Computed values

We ran r²SCAN on La4N2O3 (C2/m) (remark: without LO-TO splitting) and found that its ω_max(Γ) is 577 cm-1. When FrLiS (Cmcm) is calculated with r²SCAN+rVV10, the average volume per atom is 35.4 Å3/atom.